| Compound | Symmetry | Theory | Sizes of spin moments (with spin-orbit coupling, Ce) [μB] | Sizes of spin moments (with spin-orbit coupling, Pu) [μB] | Net spin moment (with spin-orbit coupling) [μB per formula unit] |
|---|---|---|---|---|---|
| tetragonal Ce₄PuN₅ | I4/mmm | r²SCAN | 0.54 | 4.15 | 7.22 |